At the r²SCAN level, PtGa:Ag (4 Ag_Pt per 12 Pt sites) (remark: it fails the test of stability) shows a volume change on forming from the elements of -11.6 %, a heat of formation of -0.463 eV/atom and an energy above competing phases of 0.078 eV/atom.

At the r²SCAN level, Pd2Al with In on 4 of 8 Al sites shows a volume change on forming from the elements of -8.83 %, a heat of formation of -0.6929 eV/atom and an energy above competing phases of 0.0142 eV/atom.